First-principles data

| Compound | Space group | Method | Result |
|---|---|---|---|
| intermetallic Rb₃AlBi₂ | Ibam, #72 | r2SCAN+rVV10 | cell volume 1024 Å³; number of atoms in the cell 24; volume per atom 42.65 Å³ |
| Ca2CdGeO5 | Pmm2 | MACE-MPA-0 (machine-learned potential) | unit cell volume (Z = 1) 184.4 Å³ |
| Ta2W3 | R-3m | PET-OMat-S (machine-learned potential) | unit-cell volume (hexagonal axes) 253.6 Å³; number of formula units Z 3 |
| intermetallic Cr₂Al | I4/mcm, #140 | MACE-MPA-0 (machine-learned potential) | cell volume (Z = 4) 161.8 Å³; volume per atom 13.48 Å³ |
| Hf₃ZrTi₂N₆ (hafnium zirconium titanium nitride) | C2/m, #12 | optB88-vdW | unit cell volume (24 atoms) 265.8 Å³ |
| Ba2SnGe | Amm2 | r2SCAN meta-GGA | unit cell volume (8 atoms) 292.6 Å³ |
| NbPF | Cmmm | PW91 | unit cell volume 199.6 Å³; number of formula units Z 4; volume per atom 16.63 Å³ |
| Zn₂₉In₂O₃₂ (zinc indium oxide) | Amm2, #38 | r2SCAN meta-GGA | cell volume V (126 atoms) 1467 Å³ |